crystal, symmetry, case, theory, result
monoclinic SnMnSr₂Cl₈, P2/m, -, r2SCAN+U+rVV10, Mn-projected spin moment magnitude from a calculation with spin-orbit coupling 4.52 μB
Y2MgAs2Te, P4/nmm, -, r2SCAN meta-GGA, V/N 25.2 Å³ per atom
cubic InEu₃O, Pm3̄m, -, r2SCAN+rVV10, Vzz(Eu) -17.2 ×10²¹ V/m²; ηQ(Eu) 0.00; absolute value of eQV_zz/h at the europium nucleus 377 MHz; frequency of the uppermost Eu NQR line 113 MHz; Vzz(In) 0.00 ×10²¹ V/m²; Vzz(O) 0.00 ×10²¹ V/m²
Ni2Se3, R-3c, "(0001) surface, 10.4 Å film", HSE06 hybrid DFT, theoretical band-gap energy 0.00 eV
trigonal TiZr₂Se₆, P3̄1m, "freestanding sheet, 1 layer", HSE06+D3, theoretical band-gap energy 0.84 eV
monoclinic Ba₂VO₉P₂, C2/c, -, HSE06 hybrid DFT, theoretical band-gap energy 3.96 eV
P4/mmm FePd(100) on I-42d CuGaS2(110), -, -, r2SCAN+rVV10, shortest distance across the interface 2.23 Å; interface dipole potential -0.934 eV
monoclinic Zn₂SrCs₂Se₂S₂, C2/m, -, optB88-vdW, orientationally averaged effective hole mass (harmonic average) 0.687 m_0; mixing energy relative to Cs₂SrZn₂Se₄ and Cs₂SrZn₂S₄ in the C2/m structure -8.536 meV per atom